DFT results

## Zr6Ni16Ge7 (space group #225)
r2SCAN results
Im ε_inter at ħω = 0.5 eV: 120
Im ε_inter at ħω = 0.75 eV: 57
Im ε_inter at ħω = 1 eV: 28
Im ε_inter at ħω = 1.25 eV: 23
Im ε_inter at ħω = 1.5 eV: 18
Im ε_inter at ħω = 2 eV: 23

## YbPt2Si2 (space group I4/mmm)
r2SCAN results
Im ε_inter at ħω = 0.5 eV: 81
Im ε_inter at ħω = 0.75 eV: 46
Im ε_inter at ħω = 1 eV: 35
Im ε_inter at ħω = 1.25 eV: 27
Im ε_inter at ħω = 1.5 eV: 20
Im ε_inter at ħω = 2 eV: 12

## Ba2NiAsN (space group #123)
r2SCAN results
Im ε_inter at ħω = 0.5 eV: 2.4
Im ε_inter at ħω = 0.75 eV: 2.8
Im ε_inter at ħω = 1 eV: 3.3
Im ε_inter at ħω = 1.25 eV: 3.7
Im ε_inter at ħω = 1.5 eV: 3.1
Im ε_inter at ħω = 2 eV: 3.4

## NbNiRh (space group #38)
r2SCAN results
Im ε_inter at ħω = 0.5 eV: 81
Im ε_inter at ħω = 0.75 eV: 61
Im ε_inter at ħω = 1 eV: 45
Im ε_inter at ħω = 1.25 eV: 36
Im ε_inter at ħω = 1.5 eV: 33
Im ε_inter at ħω = 2 eV: 31

## Ba2Pd4Ge3Bi (space group P-4m2)
r2SCAN results
Im ε_inter at ħω = 3 eV: 7.2
Im ε_inter at ħω = 5 eV: 7.8

## ZrAgIn (space group #187)
r2SCAN results
Im ε_inter at ħω = 0.5 eV: 38
Im ε_inter at ħω = 0.75 eV: 57
Im ε_inter at ħω = 1 eV: 37
Im ε_inter at ħω = 1.25 eV: 25
Im ε_inter at ħω = 1.5 eV: 23
Im ε_inter at ħω = 2 eV: 18

## Pd2Cu5Ag (space group #139)
r2SCAN results
Im ε_inter at ħω = 0.5 eV: 9.7
Im ε_inter at ħω = 0.75 eV: 6.9
Im ε_inter at ħω = 1 eV: 14
Im ε_inter at ħω = 1.25 eV: 27
Im ε_inter at ħω = 1.5 eV: 21
Im ε_inter at ħω = 2 eV: 14

## Sr2RuIrSi2 (space group #115)
r2SCAN results
Im ε_inter at ħω = 0.5 eV: 9.1
Im ε_inter at ħω = 0.75 eV: 11
Im ε_inter at ħω = 1 eV: 21
Im ε_inter at ħω = 1.25 eV: 19
Im ε_inter at ħω = 1.5 eV: 16
Im ε_inter at ħω = 2 eV: 8.8